{"compound": "B11 TiCu", "method": "LDA", "density of states within about 0.2 eV of the Fermi level [states/eV per atom]": 0.600, "mean Fermi velocity [10⁵ m/s]": 3.843}
{"compound": "NbSiC2", "space_group": "P-4m2", "method": "r2SCAN", "density of states within about 0.2 eV of the Fermi level [states/eV per atom]": 0.658, "mean Fermi velocity [10⁵ m/s]": 3.439}
{"compound": "Ti2AlC MAX phase", "space_group": "P63/mmc", "system": "+1.5% equibiaxial strain in (0001)", "method": "WC", "density of states within about 0.2 eV of the Fermi level [states/eV per atom]": 0.329}
{"compound": "copper(II) oxide", "system": "atomically thin sheet", "method": "PBE", "density of states within about 0.2 eV of the Fermi level [states/eV per atom]": 0.418}
{"compound": "ThPd", "space_group": "Pnma", "method": "PBEsol", "density of states within about 0.2 eV of the Fermi level [states/eV per atom]": 0.864, "shear modulus (Hill average) [GPa]": 21.22, "Young's modulus (Hill average) [GPa]": 59.88, "Poisson's ratio (Hill average)": 0.411, "longitudinal speed of sound in a polycrystal [km/s]": 3.434, "transverse speed of sound in a polycrystal [km/s]": 1.333}
{"compound": "hcp magnesium metal", "method": "PBE", "density of states within about 0.2 eV of the Fermi level [states/eV per atom]": 0.406, "mean Fermi velocity [10⁵ m/s]": 9.223}
{"compound": "C15 ZrMo2", "method": "r2SCAN", "density of states within about 0.2 eV of the Fermi level [states/eV per atom]": 0.513, "Drude plasma energy (mean over directions) [eV]": 5.108, "resistivity times mean free path, ρλ (mean over directions) [10⁻¹⁶ Ω m²]": 11.94}
{"compound": "CSi3", "space_group": "P3m1", "method": "SCAN", "density of states within about 0.2 eV of the Fermi level [states/eV per atom]": 0.166, "mean Fermi velocity [10⁵ m/s]": 4.769}
{"compound": "HfNbSi", "space_group": "P3m1", "system": "fixed HfMoSi cell", "method": "r2SCAN", "density of states within about 0.2 eV of the Fermi level [states/eV per atom]": 0.525, "mean Fermi velocity [10⁵ m/s]": 5.146}
{"compound": "WVC2", "space_group": "Pmm2", "method": "PBEsol", "density of states within about 0.2 eV of the Fermi level [states/eV per atom]": 0.721, "mean Fermi velocity [10⁵ m/s]": 2.991, "shear modulus (Hill average) [GPa]": 203.3, "Young's modulus (Hill average) [GPa]": 509.9, "Drude plasma energy (mean over directions) [eV]": 4.982, "resistivity times mean free path, ρλ (mean over directions) [10⁻¹⁶ Ω m²]": 7.520}
{"compound": "InPN2", "system": "atomically thin sheet, 2L, θ = 180°, N atop N", "method": "PBE+D3(BJ)", "density of states within about 0.2 eV of the Fermi level [states/eV per atom]": 0.212, "binding energy of the two layers [J/m²]": 0.389}
{"compound": "α-tantalum hemicarbide", "space_group": "P-3m1", "method": "PBEsol", "density of states within about 0.2 eV of the Fermi level [states/eV per atom]": 0.232, "mean Fermi velocity [10⁵ m/s]": 4.414, "Drude plasma energy (mean over directions) [eV]": 3.590, "Drude plasma energy (in the basal plane) [eV]": 3.454, "Drude plasma energy (along c) [eV]": 3.847, "resistivity times mean free path, ρλ (mean over directions) [10⁻¹⁶ Ω m²]": 22.66}
{"compound": "TiCrC2", "space_group": "R-3m", "method": "r2SCAN", "density of states within about 0.2 eV of the Fermi level [states/eV per atom]": 0.445, "mean Fermi velocity [10⁵ m/s]": 3.116}
{"compound": "L10 titanium aluminide", "system": "+1.5% equibiaxial strain in (001)", "method": "PBEsol", "density of states within about 0.2 eV of the Fermi level [states/eV per atom]": 0.908, "mean Fermi velocity [10⁵ m/s]": 3.674, "Drude plasma energy (mean over directions) [eV]": 4.829, "Drude plasma energy (in the basal plane) [eV]": 4.998, "Drude plasma energy (along c) [eV]": 4.473, "resistivity times mean free path, ρλ (mean over directions) [10⁻¹⁶ Ω m²]": 8.827}
{"compound": "Cr2GaAs", "space_group": "P21", "system": "[100]–[010] shear strain: +6.75%", "method": "PBEsol", "density of states within about 0.2 eV of the Fermi level [states/eV per atom]": 0.932, "spin polarisation near the Fermi level [%]": 22.66, "largest spin moment on one atom [μB]": 1.276, "energy relative to the unstrained cell [meV/atom]": 17.48, "shear stress [GPa]": 6.275}
{"compound": "PdPtSn2", "space_group": "P-3m1", "method": "PW91", "density of states within about 0.2 eV of the Fermi level [states/eV per atom]": 0.408, "mean Fermi velocity [10⁵ m/s]": 8.937}
{"compound": "TaNb3C2N2", "space_group": "I4/mmm", "system": "-0.5% biaxial strain in the (001) plane", "method": "PBEsol", "density of states within about 0.2 eV of the Fermi level [states/eV per atom]": 0.402, "energy relative to the unstrained cell [meV/atom]": 1.399, "mean in-plane stress, positive in tension [GPa]": -4.215}
{"compound": "Zr2Ni", "space_group": "I4/mcm", "system": "[100] axis strained by +2.4%, remaining dimensions unchanged", "method": "LDA", "density of states within about 0.2 eV of the Fermi level [states/eV per atom]": 1.074}
{"compound": "cubic zirconium monocarbide", "system": "(001) slab, 14.1 Å thin film", "method": "PBEsol", "density of states within about 0.2 eV of the Fermi level [states/eV per atom]": 0.164}
{"compound": "Ti2WAl5", "space_group": "P4/mmm", "method": "r2SCAN", "density of states within about 0.2 eV of the Fermi level [states/eV per atom]": 0.473, "shear modulus (Hill average) [GPa]": 75.51, "Young's modulus (Hill average) [GPa]": 190.7, "elastic constant C11 [GPa]": 190.8, "elastic constant C12 [GPa]": 142.0, "elastic constant C13 [GPa]": 80.40}
{"compound": "Ba2Ag2PBi", "space_group": "P-6m2", "system": "+0.75% equibiaxial strain in (11-20)", "method": "PBEsol", "remark": "doubtful", "density of states within about 0.2 eV of the Fermi level [states/eV per atom]": 0.093}
{"compound": "RuIrCuAl", "space_group": "P4mm", "method": "PBEsol", "density of states within about 0.2 eV of the Fermi level [states/eV per atom]": 0.864, "mean Fermi velocity [10⁵ m/s]": 2.753, "shear modulus (Hill average) [GPa]": 100.4, "Young's modulus (Hill average) [GPa]": 263.4, "elastic constant C11 [GPa]": 346.6, "elastic constant C12 [GPa]": 168.7}
{"compound": "LiNbO3-type LiOsO3", "space_group": "R3c", "method": "PBE", "density of states within about 0.2 eV of the Fermi level [states/eV per atom]": 0.565}
{"compound": "HfC2", "space_group": "P6/mmm", "method": "r2SCAN", "density of states within about 0.2 eV of the Fermi level [states/eV per atom]": 0.257, "mean Fermi velocity [10⁵ m/s]": 9.383}
{"compound": "ordered Zr0.25Ti0.75Si", "space_group": "Pmmm", "method": "PBE", "density of states within about 0.2 eV of the Fermi level [states/eV per atom]": 0.551}
{"compound": "osmium", "space_group": "P63/mmc", "system": "-0.8% equibiaxial strain in (0001)", "method": "PBEsol", "density of states within about 0.2 eV of the Fermi level [states/eV per atom]": 0.578, "mean Fermi velocity [10⁵ m/s]": 8.163, "Drude plasma energy (mean over directions) [eV]": 8.755, "Drude plasma energy (in the basal plane) [eV]": 8.291, "Drude plasma energy (along c) [eV]": 9.614, "resistivity times mean free path, ρλ (mean over directions) [10⁻¹⁶ Ω m²]": 5.393}
{"compound": "hexagonal close-packed metallic lead", "method": "MS2", "density of states within about 0.2 eV of the Fermi level [states/eV per atom]": 0.561, "mean Fermi velocity [10⁵ m/s]": 10.36}
{"compound": "NbSnS4", "space_group": "P-6m2", "method": "LDA", "density of states within about 0.2 eV of the Fermi level [states/eV per atom]": 0.644}
{"compound": "Ni3CdN", "space_group": "Pm-3m", "method": "PBEsol", "density of states within about 0.2 eV of the Fermi level [states/eV per atom]": 0.643, "Drude plasma energy (mean over directions) [eV]": 3.399, "resistivity times mean free path, ρλ (mean over directions) [10⁻¹⁶ Ω m²]": 13.87}
{"compound": "Mo2IrCu", "space_group": "P4mm", "method": "r2SCAN", "density of states within about 0.2 eV of the Fermi level [states/eV per atom]": 1.170, "mean Fermi velocity [10⁵ m/s]": 2.340}
{"compound": "TaVC", "space_group": "P3m1", "method": "WC", "density of states within about 0.2 eV of the Fermi level [states/eV per atom]": 0.389, "mean Fermi velocity [10⁵ m/s]": 2.595}
{"compound": "HfWCN", "space_group": "P3m1", "method": "PBEsol", "density of states within about 0.2 eV of the Fermi level [states/eV per atom]": 0.365, "mean Fermi velocity [10⁵ m/s]": 3.661, "shear modulus (Hill average) [GPa]": 195.3, "Young's modulus (Hill average) [GPa]": 484.3, "elastic constant C11 [GPa]": 564.7, "elastic constant C12 [GPa]": 201.9}